PbSiP in P-3m1, trigonal was studied in optB86b-vdW, where its cell volume V (12 atoms) equals 289.1 Å³ and its volume per atom equals 24.09 Å³.
CuAu-ordered AlGaAs2 was studied in GFN1-xTB (tight binding), where its volume of the conventional unit cell equals 91.20 Å³ and its number of formula units Z equals 1.